First-principles data

Q: What does PBEsol give for rhombohedral ScInN2 in R-3m, no. 166?
A: The unit-cell volume (hexagonal axes) is 142.3 Å³, the number of formula units Z is 3 and the volume per atom is 11.86 Å³.

Q: What does r2SCAN give for tetragonal Mg2RhZn6 in P4_2/mnm, no. 136?
A: The unit-cell volume (18 atoms) is 264.6 Å³ and the volume per atom is 14.70 Å³.

Task: estimate the r2SCAN result for hexagonal La3NpO6Cl3 in P6_3/m, no. 176.
Answer: unit-cell volume (Z = 2) 442.3 Å³

Task: estimate the r2SCAN+rVV10 result for rhombohedral Ga3GeTe2 in R3m, no. 160.
Answer: unit-cell volume (hexagonal axes) 495.9 Å³ and number of atoms in the cell 18

Q: What does HSE06 give for LiSi2N3 in Cmc21?
A: The unit-cell volume is 231.6 Å³ and the number of atoms in the cell is 24.

Task: estimate the LDA result for tetragonal HfTaSi2 in P4/mmm, no. 123.
Answer: unit-cell volume 68.62 Å³ and number of formula units Z 1

Q: What does PBE give for cubic perovskite calcium zirconium oxide?
A: The unit-cell volume is 70.38 Å³, the number of atoms in the cell is 5 and the volume per atom is 14.08 Å³.

Q: What does r2SCAN give for monoclinic Ba5ScO6 in C2/m, no. 12?
A: The unit-cell volume is 450.5 Å³ and the number of formula units Z is 2.

Task: estimate the r2SCAN result for tetragonal TiMo8 in I4/mmm, no. 139.
Answer: unit-cell volume (18 atoms) 281.4 Å³

Q: What does PBEsol give for tetragonal CuNb2Sb3 in P-4m2, no. 115?
A: The unit-cell volume is 115.9 Å³, the number of formula units Z is 1 and the volume per atom is 19.31 Å³.

Q: What does PET-OMat-S (machine-learned potential) give for tetragonal LaGa3Te4 in I422, no. 97?
A: The unit-cell volume (Z = 2) is 452.8 Å³.

Q: What does HSE06 give for Ta4GaTeSe3S4 in R3m?
A: The unit-cell volume (hexagonal axes, 39 atoms) is 856.1 Å³.

Task: estimate the r2SCAN result for orthorhombic Ba2Pd5In3 in Ibam, no. 72.
Answer: unit-cell volume 944.0 Å³ and number of formula units Z 4

Q: What does PBEsol give for tetragonal NbWC in P4/nmm, no. 129?
A: The unit-cell volume is 77.27 Å³, the number of formula units Z is 2 and the volume per atom is 12.88 Å³.

Task: estimate the r2SCAN result for rhombohedral Li2Hf3N4 in R-3m, no. 166.
Answer: unit-cell volume (hexagonal axes, 54 atoms) 573.5 Å³

Task: estimate the PBEsol result for Zr3Pt2RuZn3 in P-62m.
Answer: unit-cell volume 150.1 Å³ and number of atoms in the cell 9

Task: estimate the HISS result for Sn5GeSi3C in Cm.
Answer: unit-cell volume 486.1 Å³ and number of atoms in the cell 20

Q: What does PBE+U give for rocksalt chromium mononitride?
A: The unit-cell volume (Z = 4) is 74.24 Å³ and the volume per atom is 9.280 Å³.

Q: What does r2SCAN give for PdAu in R-3m?
A: The unit-cell volume (hexagonal axes, 6 atoms) is 97.44 Å³.

Q: What does r2SCAN+rVV10 give for hexagonal thallium(I) arsenate (Tl3AsO4) in P6_3, no. 173?
A: The unit-cell volume (Z = 2) is 314.7 Å³.

Q: What does HSE06 give for Hg3Mg3ZnSe7 in R3?
A: The unit-cell volume (hexagonal axes) is 1139 Å³ and the number of atoms in the cell is 42.

Task: estimate the MACE-MPA-0 (machine-learned potential) result for tetragonal TaCo2Al in P4/mmm, no. 123 (remark: doubtful: it relaxed to a cell whose proportions differ from the given one's by over 8%).
Answer: unit-cell volume (Z = 1) 51.97 Å³

Task: estimate the PET-OMAD-S (machine-learned potential) result for tetragonal Ca2Ag in I4/mmm, no. 139.
Answer: unit-cell volume 178.2 Å³ and number of atoms in the cell 6

Task: estimate the MACE-MPA-0 (machine-learned potential) result for tetragonal BaMg2LaFe in P4/mmm, no. 123.
Answer: unit-cell volume 146.3 Å³, number of formula units Z 1 and volume per atom 29.26 Å³

Q: What does PET-OMat-S (machine-learned potential) give for orthorhombic Hf3NbNi2 in Fmm2, no. 42?
A: The unit-cell volume is 415.1 Å³ and the number of formula units Z is 4.

Q: What does PET-OMAD-S (machine-learned potential) give for rhombohedral InSc2AlO6 in R3, no. 146?
A: The unit-cell volume (hexagonal axes, 30 atoms) is 329.0 Å³.

Task: estimate the PBE result for cubic LiMg2Hg in Fm-3m, no. 225.
Answer: unit-cell volume (Z = 4) 313.7 Å³

Q: What does vdW-DF2 give for tetragonal CsRbSnI6 in I-4m2, no. 119?
A: The unit-cell volume (Z = 2) is 864.4 Å³ and the volume per atom is 48.02 Å³.

Task: estimate the r2SCAN+SOC result for tetragonal Ti2NbSi2 in P4/mbm, no. 127.
Answer: unit-cell volume 153.4 Å³, number of atoms in the cell 10 and volume per atom 15.34 Å³

Q: What does PBEsol give for KAt in Fm-3m?
A: The unit-cell volume is 370.9 Å³, the number of formula units Z is 4 and the volume per atom is 46.36 Å³.

Q: What does r2SCAN+U give for α-Sr2VO4 in I4/mmm?
A: The unit-cell volume is 186.9 Å³, the number of atoms in the cell is 14 and the volume per atom is 13.35 Å³.

Q: What does r2SCAN+D3(BJ)-ATM give for 1T-hafnium disulphide?
A: The unit-cell volume (3 atoms) is 67.66 Å³.